Simulation summary

At the SevenNet-0 (machine-learned potential) level, Ca2ZnO2Cl2 (I4/mmm, No. 139) shows a cell volume (Z = 2) of 235.1 Å³.
At the vdW-DF3-opt1 level, Ba4Ca3ScSb4 (I-42m, No. 121) shows a unit cell volume (24 atoms) of 828.0 Å³.
According to HSE12, W2AgRh (Pmm2, No. 25) has a unit cell volume (4 atoms) of 60.54 Å³.
According to optB88-vdW, Mo2CrTiN4 (P-3m1) has a volume of the unit cell (Z = 1) of 76.69 Å³.
According to PBEsol+D3(BJ)-ATM, Al3GaPAsSb2 (Amm2, No. 38) has a cell volume V of 391.0 Å³, a number of formula units Z of 2 and a volume per atom of 24.44 Å³.
According to MS0, NbMo7 (P4/mmm) has a cell volume V of 126.4 Å³ and a number of atoms in the cell of 8.
According to GGA-PBEsol, FeCoNi2B2 (Fmm2, No. 42) has a cell volume of 204.1 Å³ and a number of atoms in the cell of 24.
According to HISS+SOC, Na2CaHfTe4 (P2/m, No. 10) has a volume of the unit cell of 245.3 Å³ and a number of atoms in the cell of 8.
At the HSE level, Ti6Cu4In5Pb (Amm2, No. 38) shows a unit-cell volume (Z = 2) of 557.9 Å³ and a volume per atom of 17.43 Å³.
According to GAM, LiIn2SbS2 (I-4m2, No. 119) has a volume of the unit cell of 339.3 Å³ and a number of atoms in the cell of 12.
According to r2SCAN-L, PtCuZn (I4mm) has a unit-cell volume (Z = 2) of 81.81 Å³.
At the r²SCAN level, WMo8 (I4/mmm, No. 139) shows a volume of the conventional unit cell (18 atoms) of 282.1 Å³ and a volume per atom of 15.67 Å³.